DFT results

compound & space group & case & theory & remark & result & observed \\
\hline
BaLa$_2$ZnS$_5$ & I4/mcm & V$_{\mathrm{Ba}}$ & r2SCAN with HSE06 band edges & further charges may be stable & transition level (0/-2) above E$_v$ 0.57 eV; transition level (0/-2) below E$_c$ 1.77 eV & - \\
Fe3Co & I4/mmm & - & r2SCAN with spin–orbit coupling & - & MAE density 0.16 MJ/m³; magnetocrystalline energy 0.011 meV per magnetic atom; anisotropy field 0.16 T; magnetic hardness parameter κ 0.18; theoretical limit of the magnetic energy product (BH)_max 292 kJ/m³; magnetic polarization J (spin only) 2.49 T & Fe3Co (phase not stated): saturation magnetisation 2.504 T (298 K) \\
In$_2$AlCrO$_6$ & R3 & - & r2SCAN+U & - & average partial charge on indium by Bader partitioning 1.96 e; average partial charge on aluminum by Bader partitioning 2.59 e; average partial charge on chromium by Bader partitioning 1.88 e; average partial charge on oxygen by Bader partitioning -1.40 e & - \\
Li2RbBr3 & Immm, orthorhombic & - & r2SCAN+rVV10 & - & number of 4p electrons per rubidium atom in filled states 6.0; centre of gravity of the occupied Rb 4p states with respect to the top of the valence band -9.26 eV; number of 4p electrons per bromine atom in filled states 5.8; centre of gravity of the occupied Br 4p states with respect to the top of the valence band -1.28 eV & - \\
FeZn3 & P63/mmc & - & r2SCAN meta-GGA & - & iron 3d density of states at the Fermi energy per eV per iron atom 0.80; zinc 3d density of states at the Fermi energy per eV per zinc atom 0.008 & - \\
Ba$_2$Mg$_2$Sb$_2$O & P6$_3$/mmc & recoil-free γ-ray resonance absorption by antimony-121 & r2SCAN+rVV10 & - & antimony isomer shift referenced to InSb 1.61 mm/s; Sb quadrupole coupling constant 3.74 mm/s; main component V$_{zz}$ of the EFG tensor at Sb -8.53 ×10²¹ V/m²; quadrupole asymmetry parameter for antimony 0.00 & - \\
Y$_3$CSe$_2$ & Immm & - & r2SCAN meta-GGA & - & average partial charge on yttrium by Bader partitioning 1.78 e; average partial charge on carbon by Bader partitioning -2.35 e; average partial charge on selenium by Bader partitioning -1.50 e & - \\
SrMg$_2$Ir & Cmcm & - & r2SCAN meta-GGA & - & wavelength at the reflectance minimum 480 nm; reflectance at the dip 51 % & - \\
LaPd2Pt2Ag & Imm2 & - & PBEsol+DMFT & - & largest local d moment surviving at long times in the paramagnet 0.039 μ_B; maximum instantaneous local moment of a d shell 0.758 μ_B; quasiparticle mass enhancement 1.025 & - \\
Sr$_3$(BO$_3$)$_2$ & R$\bar{3}$c & - & r2SCAN meta-GGA & - & hull distance 0.0 meV/atom; cohesive energy per atom 6.26 eV atom⁻¹; calculated density 4.26 g/cm3 & - \\
tavorite LiFe(SO$_4$)F & P$\bar{1}$ & T/K = 300 & r2SCAN+U & - & thermal-conductivity-weighted median phonon group velocity 2.7 km/s & - \\
SiP$_4$SeCl$_2$ & P$\bar{1}$ & gap: HSE06, wavelength: 589, thickness: 500 & r2SCAN with independent particles and HSE06's gap, where absorption reaches 1 per μm & - & threshold energy hν for an absorption coefficient of 1 per micron 1.16 eV & - \\
Pb5ZrTi4O15 & Cmm2 & F on O's site, site 2b at 0 0.5 0.89, in the growth that favours it most & r2SCAN with HSE06 band edges & further charges may be stable & formation energy in the +1 charge state with the Fermi level at the valence band maximum -1.66 eV & - \\
Sn(100) on top of HfGeO$_4$(001) (scheelite type) & - & - & r2SCAN+rVV10 & this method failed a lab check: a work of adhesion's change between two substrates & interfacial work of separation 0.38 J m⁻²; work of adhesion (capped at twice the metal surface energy) 0.38 J m⁻²; contact angle (CA) 111 degrees & - \\
Rb$_2$AgAuCl$_6$ & I4/mmm & - & r2SCAN+rVV10 & - & energy spacing of the two uppermost valence bands 1.32 eV & - \\
Cu$_{16}$Cd$_8$Sn$_7$MoTe$_{24}$Se$_8$ & Cm & - & r2SCAN+rVV10 & the magnetic order is undecided & maximum on-site magnetic moment 1.38 μ_B; volume magnetization μ$_{0M}$ 0.01 T; energy of the lowest non-ferromagnetic order relative to the ferromagnetic state 0.0 meV per magnetic atom & - \\
ordered Ga$_{0.5}$Al$_{0.5}$Sb & R3m & electrons as charge carriers & r2SCAN with spin–orbit coupling & The undoped crystal's own electrons and holes change the coefficient by 10 μV/K or more up to 10¹⁸ per cm³ at 900 K, and the second set's often at heavier doping and lower temperature too. Those values hang on the gap, and on giving electrons and holes the same relaxation time. r2SCAN usually makes a gap too narrow. HSE06 gives these bands a gap of 0.81 eV & maximum power factor per unit relaxation time (PF/τ) at 300 K 7.8 ×10¹⁰ W/(m K² s); maximum power factor per unit relaxation time (PF/τ) at 600 K 29 ×10¹⁰ W/(m K² s); maximum power factor per unit relaxation time (PF/τ) at 900 K 61 ×10¹⁰ W/(m K² s) & - \\
ordered Ba$_{0.25}$Sr$_{0.75}$TiO$_3$ & I4mm & - & r2SCAN meta-GGA & - & hull distance 5 meV/atom; cohesive energy per atom 6.45 eV atom⁻¹; calculated density 5.34 g/cm3 & - \\
Pd$_4$AuAl & Cmmm & - & r2SCAN meta-GGA & - & number of 4d electrons per palladium atom in filled states 9.4; mean energy of the filled palladium 4d states measured from the Fermi level -2.59 eV; number of 5d electrons per gold atom in filled states 9.6; mean energy of the filled gold 5d states measured from the Fermi level -4.73 eV; number of 3p electrons per aluminum atom in filled states 2.0; mean energy of the filled aluminum 3p states measured from the Fermi level -4.25 eV & - \\
Be2SnGeP4 & I-4 & - & PET-OMat-S+D3(BJ) (machine-learned potential) & - & volume 18.2 Å³/atom & - \\
ordered In$_{0.75}$Ga$_{0.25}$P & P$\bar{4}$3m & free holes & r2SCAN with spin–orbit coupling & - & thermopower at 900 K for a doping level of 1e+18 cm⁻³ 694 μV K⁻¹; thermopower at 900 K for a doping level of 1e+19 cm⁻³ 498 μV K⁻¹; thermopower at 900 K for a doping level of 1e+20 cm⁻³ 303 μV K⁻¹; thermopower at 900 K for a doping level of 1e+21 cm⁻³ 128 μV K⁻¹ & - \\
SrCaZnSbP & Cmc2$_1$ & - & HSE06 with spin–orbit coupling & - & intrinsic S at T = 300 K (DOS scattering model) 925 μV K⁻¹; intrinsic S at T = 600 K (DOS scattering model) 484 μV K⁻¹; intrinsic S at T = 900 K (DOS scattering model) 324 μV K⁻¹ & - \\
ZrNiCuAl & P$\bar{3}$m1 & - & DFT (PBEsol) & - & wavenumber of the lowest-lying optical phonon at the Brillouin zone centre (negative if imaginary) 125.2 cm-1; ρ$_{ab}$ (phonon-limited, 300 K) 25.47 micro-ohm cm; ρ$_{ph}$(300 K) along c 48.64 micro-ohm cm; electron-phonon interaction constant lambda 0.273; average distance an electron travels between collisions at 300 K 5.874 nm & - \\
Al$_5$C$_3$N & P6$_3$/mmc & (10$\bar{1}$2) surface, a half layer of Al termination above Al, a half layer of N, C, a half layer of Al and Al & r2SCAN meta-GGA & - & directionally averaged tensile surface stress -0.2 N/m & - \\
C$_{18}$H$_{16}$O$_5$ & Cc & - & r2SCAN+rVV10 & - & hull distance 213 meV/atom; cohesive energy per atom 5.13 eV atom⁻¹; calculated density 1.45 g/cm3 & - \\
V$_3$Ni$_4$Ga$_2$ & P$\bar{3}$m1 & - & r2SCAN with spin–orbit coupling & - & MAE density -0.078 MJ/m³; magnetocrystalline energy -0.013 meV per magnetic atom & - \\
Pd$_3$Sn(111) on a Pd$_2$Si(11$\bar{2}$1) substrate & - & - & r2SCAN+rVV10 & - & interfacial work of separation 2.87 J m⁻²; shortest distance across the interface 2.33 Å; work function difference (film minus the substrate) -0.29 eV & - \\
Cu$_3$Be & P4/mmm & (110) surface & r2SCAN meta-GGA & - & surface energy per unit area 1.85 J m⁻² & - \\
Sr$_3$P$_2$O$_8$(0001) on a SnS$_2$(0001) substrate & - & - & r2SCAN+rVV10 & - & interfacial work of separation 0.292 J m⁻²; shortest distance across the interface 3.15 Å; dipole-induced potential shift at the interface -0.827 eV & - \\
Ta$_5$Mo$_2$ & R$\bar{3}$m & - & DFT (PBEsol) & - & elastic modulus C$_{33}$ 355.9 GPa; elastic modulus C$_{44}$ 75.27 GPa; Poisson's ratio (Voigt–Reuss–Hill average) 0.359; longitudinal sound velocity v$_l$ (polycrystalline) 4.559 km/s; transverse elastic wave velocity in the polycrystal 2.141 km/s; θ$_D$^el 279.7 K & - \\
IrPS & Pca2$_1$ & - & r2SCAN meta-GGA & - & r2SCAN band gap before spin-orbit correction 1.93 eV & - \\
ScNb$_5$ & Cmmm & - & DFT (PBEsol) & doubtful & ρ(300 K) 76.0 micro-ohm cm & - \\